Computed values

K2PtSb2 (Cmcm) by HSE06 => cell volume 673.0 Å³, number of atoms in the cell 20, volume per atom 33.65 Å³
tetragonal Ga₆As₅Sb (P-4m2, tetragonal) by r2SCAN => cell volume 284.5 Å³, number of atoms in the cell 12, volume per atom 23.71 Å³
orthorhombic SrCaPt₂Sn₄ (Amm2, orthorhombic) by r2SCAN => cell volume 386.1 Å³, number of formula units Z 2, volume per atom 24.13 Å³
tetragonal TiNi₄ (I4/m, tetragonal) by LDA => cell volume 107.2 Å³, number of atoms in the cell 10